First-principles data

compound	space group	functional	result
WNb2Mo3	Cmmm, orthorhombic	HSE06	cell volume V 194.0 Å³; number of formula units Z 2; volume per atom 16.16 Å³
BaLa2Se3	P-3m1, trigonal	PET-MAD-S 1.6 (machine-learned potential)	unit cell volume (Z = 1) 183.7 Å³